| crystal | space group | system | method | result |
|---|---|---|---|---|
| hexagonal SrNiO3 | P63/mmc | at 6 GPa | G0W0+BSE | optical gap (lowest bright exciton) 3.534 eV; strong-absorption onset (α = 10 μm⁻¹) 3.327 eV |
| PtRb2H4 | I4/mmm | in the K2PtH4 lattice | HSE06+BSE | optical gap (lowest bright exciton) 2.677 eV; refractive index at λ = 589 nm from the Bethe–Salpeter equation 2.080 |
| PdRb2H6 | Fm-3m | ε_[110] = -0.8%, uniaxial | HSE06+BSE | optical gap (lowest bright exciton) 3.823 eV; refractive index at λ = 589 nm from the Bethe–Salpeter equation 1.972 |
| C10H14O4Pt | P-1 | at p = 4 GPa | HSE06+BSE | optical gap (lowest bright exciton) 2.815 eV |
| SrB2PtO6 | R-3 | - | HSE06+BSE | optical gap (lowest bright exciton) 3.674 eV |
| SrPtSeO6 | P312 | - | HSE06+BSE | optical gap (lowest bright exciton) 3.627 eV |
| RbPtO6I | P312 | - | HSE06+BSE | optical gap (lowest bright exciton) 2.783 eV |
| CaRhO6Br | P312 | -2.4% biaxial strain in the (0001) plane | HSE06+BSE | optical gap (lowest bright exciton) 2.174 eV |